{"formula": "Ba2ZrTe2S2", "sg": "I4/mmm", "xc": "r²SCAN+rVV10", "energy above hull [meV/atom]": 0.0, "cohesive energy [eV/atom]": 5.13, "density [g/cm³]": 5.18, "formation energy with spin-orbit coupling [eV/atom]": -2.042}